PBE+D3(BJ) run on Bi2SSeTe (space group No. 160), 2D form, number of layers: 1 finished: cleavage energy = 0.43 J/m^2
PBE+D3(BJ) run on W2Se3S (space group No. 8), 2D form, number of layers: 1 finished: cleavage energy = 0.57 J/m^2
PBE+D3(BJ) run on Nb3Se2S4 (space group No. 1), 2D form, 2L finished: cleavage energy = 0.58 J/m^2
rev-vdW-DF2 run on In2TeSe (space group No. 160), 2D form, 3L finished: cleavage energy = 0.26 J/m^2
PBE+D3(BJ) run on BiSbTe3 (space group No. 160), 2D form, 2L finished: cleavage energy = 0.47 J/m^2
PBE+D3(BJ) run on Ga2SeS (space group No. 156), 2D form, 4L finished: cleavage energy = 0.31 J/m^2
DFT-LDA run on NbBiCl (space group No. 156), 2D form, number of layers: 1 finished: cleavage energy = 0.13 J/m^2
PBE+D3(BJ) run on MgGeBr6 (space group No. 146), 2D form, number of layers: 1 finished: cleavage energy = 0.20 J/m^2